Crystal; Space group; Theory; Result
NaFe(SO4)F·2H2O; P21/m, #11; r2SCAN+U; "main component V_zz of the EFG tensor at S -1.81 ×10²¹ V/m²; asymmetry parameter of the electric field gradient at S 0.61; S quadrupolar coupling constant C_Q (absolute value) 3.04 MHz; max. NQR freq. (S) 1.61 MHz; main component V_zz of the EFG tensor at F 5.76 ×10²¹ V/m²; asymmetry parameter of the electric field gradient at F 0.48"
BaPuF6; R-3m, #166; r2SCAN+U; "main component V_zz of the EFG tensor at Ba -2.16 ×10²¹ V/m²; asymmetry parameter of the electric field gradient at Ba 0.00; Ba quadrupolar coupling constant C_Q (absolute value) 12.3 MHz; max. NQR freq. (Ba) 6.16 MHz; main component V_zz of the EFG tensor at F 4.25 ×10²¹ V/m²; asymmetry parameter of the electric field gradient at F 0.07"
C10H14Cl4CoN4; C2/c; r2SCAN+rVV10; "main component V_zz of the EFG tensor at Co 2.54 ×10²¹ V/m²; asymmetry parameter of the electric field gradient at Co 0.71; Co quadrupolar coupling constant C_Q (absolute value) 25.8 MHz; max. NQR freq. (Co) 5.24 MHz"
SrAuGa3; I4mm; r²SCAN; "main component V_zz of the EFG tensor at Sr 3.94 ×10²¹ V/m²; asymmetry parameter of the electric field gradient at Sr 0.00; Sr quadrupolar coupling constant C_Q (absolute value) 29.1 MHz; max. NQR freq. (Sr) 4.85 MHz"